{"compound": "PdGa₂Si₂", "space_group": "P-3m1, trigonal", "method": "LDA", "volume of the conventional unit cell [Å³]": 84.11, "number of atoms in the cell": 5}
{"compound": "CaTlO6I", "space_group": "P312", "method": "MACE-MPA-0 (machine-learned potential)", "unit-cell volume [Å³]": 131.9, "number of formula units Z": 1, "volume per atom [Å³]": 14.66}